## HgRb6S4 (P63mc, hexagonal)
r2SCAN+rVV10 results
rms displacement along one axis at 298 K (Rb): 0.162 Å
rms displacement along one axis at 298 K (Hg): 0.138 Å
rms displacement along one axis at 298 K (S): 0.142 Å

## H8N2IBr (P4mm)
LDA results
highest zone-centre vibration of the computed cell: 3047 cm⁻¹
energy of mixing from H4NI and H4NBr in the P4/nmm structure: 4.991 meV/atom